1. Na₂PbNpI₈ (P2/m): r²SCAN+U conventional cell volume (Z = 1) 518.8 Å³
2. HfZrN₂ (C2/m): DFT (PBE) conventional cell volume 191.1 Å³, number of formula units Z 4
3. BaCu2HfTe4 (I222): r2SCAN meta-GGA conventional cell volume 535.7 Å³, number of formula units Z 2
4. Sr2Ir3Ag (R-3m): r2SCAN meta-GGA conventional cell volume (hexagonal axes) 356.2 Å³, number of atoms in the cell 18
5. LiAgZn₆ (Pmm2): r2SCAN meta-GGA conventional cell volume (8 atoms) 114.9 Å³
6. Na₂CoCrO₄ (C2/c): PBE+U conventional cell volume (Z = 4) 325.8 Å³
7. KScHf₂O₆ (Amm2): r2SCAN meta-GGA conventional cell volume (20 atoms) 272.5 Å³, volume per atom 13.63 Å³
8. CaLaIr (I4mm): DFT (PBEsol) conventional cell volume 165.9 Å³, number of formula units Z 2, volume per atom 27.64 Å³
9. Ta₅Mo (P-3m1): DFT (PBEsol) conventional cell volume (6 atoms) 103.2 Å³, volume per atom 17.21 Å³
10. LiBeP (P63mc): DFT (PBEsol) conventional cell volume (6 atoms) 70.50 Å³
11. Ca₂FeMoO₆ (C2/m): r²SCAN+U conventional cell volume (Z = 2) 235.0 Å³, volume per atom 11.75 Å³
12. Co3InN (Pm-3m): PET-OMat-S (machine-learned potential) conventional cell volume 57.14 Å³, number of formula units Z 1
13. Sn₄C₂TeSe (P-6m2): DFT-LDA conventional cell volume (8 atoms) 155.5 Å³
14. ZrCuAuAl (P-6m2): r2SCAN meta-GGA conventional cell volume (Z = 2) 135.4 Å³
15. RbAl₄Sb₃Te₂ (P-4m2): r²SCAN+rVV10 conventional cell volume (10 atoms) 312.9 Å³
16. Ni2GaAl (P4/mmm): DFT-LDA conventional cell volume (4 atoms) 45.56 Å³
17. HfTiO₄ (Cm): PET-OMat-S (machine-learned potential) conventional cell volume 325.0 Å³, number of atoms in the cell 24
18. CaSbO₃ (R-3): LAK conventional cell volume (hexagonal axes) 417.7 Å³, number of formula units Z 6, volume per atom 13.92 Å³
19. ScW₅ (C2/m): r2SCAN meta-GGA conventional cell volume (Z = 2) 197.5 Å³, volume per atom 16.46 Å³
20. ScCo2Sn (Pm-3m): DFT-LDA (remark: doubtful) conventional cell volume (Z = 4) 224.6 Å³
21. Ga₂Al₄O₉ (C2/m): HSE06 hybrid DFT conventional cell volume (60 atoms) 580.2 Å³
22. MnNi₅Ag₆ (Immm): SevenNet-0 (machine-learned potential) conventional cell volume (24 atoms) 348.2 Å³
23. Rh2TiSn (I4/mmm): AM05 conventional cell volume 121.6 Å³, number of formula units Z 2
24. CsK₂P (F-43m): r²SCAN+rVV10 conventional cell volume 545.4 Å³, number of atoms in the cell 16
25. Tl₂CuZnScSe₄ (R3m): r2SCAN meta-GGA conventional cell volume (hexagonal axes) 670.7 Å³, number of atoms in the cell 27
26. Ta₃NbO₁₀ (Pm): DFT (PBEsol) conventional cell volume 193.3 Å³, number of formula units Z 1
27. Sr₂Mg₂PdPtSi₄ (C222): WC conventional cell volume (20 atoms) 384.3 Å³, volume per atom 19.22 Å³
28. Sr₃CaO₄ (Pm-3m): DFT-LDA conventional cell volume 124.3 Å³, number of formula units Z 1
29. CaO₂ (C2/c): r²SCAN+D4 conventional cell volume 146.5 Å³, number of atoms in the cell 12
30. ZnCdHg6S4Te2Se2 (Cm): Stillinger-Weber (force field) conventional cell volume 866.6 Å³, number of formula units Z 2, volume per atom 27.08 Å³
31. C10H10N4S (P-1): r²SCAN+rVV10 conventional cell volume 488.0 Å³, number of atoms in the cell 50, volume per atom 9.760 Å³
32. Co₂CuIn₄ (C2/m): DFT (PBEsol) conventional cell volume (14 atoms) 243.6 Å³